Within r2SCAN shifted to the HSE06 gap, RbTb(SeO4)2 (space group P-3) is found to have a refractive index at 589 nm (across c) of 1.63 and a refractive index at 589 nm (along c) of 1.65.